{"compound": "PbGe", "space_group": "F-43m", "method": "PET-OMAD-S (machine-learned potential)", "unit cell volume [Å³]": 252.8, "number of atoms in the cell": 8}
{"compound": "HfTiVN3", "space_group": "P3m1, No. 156", "method": "HSE06", "unit cell volume [Å³]": 59.05, "number of atoms in the cell": 6}
{"compound": "ordered ZnS0.75Se0.25", "space_group": "P-4m2, No. 115", "method": "r2SCAN+D4+SOC", "unit cell volume [Å³]": 160.7, "number of atoms in the cell": 8, "volume per atom [Å³]": 20.09}
{"compound": "Sr3Fe2PbO9", "space_group": "P-3m1, No. 164", "method": "r2SCAN", "unit cell volume [Å³]": 186.8, "number of atoms in the cell": 15, "volume per atom [Å³]": 12.45}
{"compound": "MgCoO3", "space_group": "Fddd, No. 70", "method": "r2SCAN+U", "unit cell volume [Å³]": 800.8, "number of formula units Z": 16}
{"compound": "Y5CoGe3", "space_group": "P63/mcm", "method": "r2SCAN", "unit cell volume [Å³]": 420.8, "number of formula units Z": 2}
{"compound": "Co2In3MnS8", "space_group": "R-3m, No. 166", "method": "SevenNet-l3i5 (machine-learned potential)", "unit cell volume (hexagonal axes, Z = 3) [Å³]": 857.3}
{"compound": "CsCl-type TiZn", "method": "WC", "unit cell volume [Å³]": 29.54, "number of formula units Z": 1, "volume per atom [Å³]": 14.77}
{"compound": "ordered Cs0.5Rb0.5F", "space_group": "R-3m, No. 166", "method": "WC", "unit cell volume (hexagonal axes) [Å³]": 291.5, "number of atoms in the cell": 12, "volume per atom [Å³]": 24.29}
{"compound": "Mn2Rh2BiSb", "space_group": "P-4m2, No. 115", "method": "HSE03", "unit cell volume (6 atoms) [Å³]": 119.6, "volume per atom [Å³]": 19.94}
{"compound": "LiNiH2", "space_group": "P4/mmm, No. 123", "method": "r2SCAN", "unit cell volume (Z = 1) [Å³]": 28.40}
{"compound": "V4Mo3O19", "space_group": "P21/m, No. 11", "method": "r2SCAN+rVV10", "unit cell volume [Å³]": 646.9, "number of formula units Z": 2}
{"compound": "CaCoH3", "space_group": "Pm-3m", "method": "r2SCAN", "unit cell volume [Å³]": 43.75, "number of atoms in the cell": 5}
{"compound": "pyrite-type MgTe2", "space_group": "Pa-3", "method": "r2SCAN", "unit cell volume [Å³]": 354.6, "number of formula units Z": 4}
{"compound": "Sr2Hg2PAs", "space_group": "P-6m2, No. 187", "method": "HSE06", "unit cell volume (6 atoms) [Å³]": 160.1}
{"compound": "Sc5SiS4", "space_group": "I4/m", "method": "r2SCAN", "unit cell volume (20 atoms) [Å³]": 366.0}
{"compound": "MgNi3", "space_group": "P63/mmc, No. 194", "method": "r2SCAN", "remark": "doubtful", "unit cell volume [Å³]": 94.92, "number of formula units Z": 2}
{"compound": "Ca4Ta2O9", "space_group": "P-3c1", "method": "r2SCAN", "unit cell volume (Z = 2) [Å³]": 403.5, "volume per atom [Å³]": 13.45}
{"compound": "Hf2Si2CGe3", "space_group": "Amm2", "method": "PBE", "unit cell volume (16 atoms) [Å³]": 324.7}
{"compound": "BiSb3S4TeSe", "space_group": "Cm, No. 8", "method": "PET-OMat-S+D3(BJ) (machine-learned potential)", "unit cell volume (Z = 2) [Å³]": 525.1}
{"compound": "C14H13BClF2N3O", "space_group": "P-1", "method": "r2SCAN+rVV10", "unit cell volume [Å³]": 653.8, "number of formula units Z": 2}
{"compound": "Pb7EuTh8Cl48", "space_group": "P-3, No. 147", "method": "r2SCAN+rVV10", "unit cell volume [Å³]": 1990, "number of formula units Z": 1}
{"compound": "Sr2BiGaO6", "space_group": "P21/c, No. 14", "method": "HSE06", "unit cell volume [Å³]": 258.6, "number of atoms in the cell": 20, "volume per atom [Å³]": 12.93}
{"compound": "In2Ga2Te3S", "space_group": "Fmm2, No. 42", "method": "r2SCAN", "unit cell volume [Å³]": 940.6, "number of formula units Z": 4}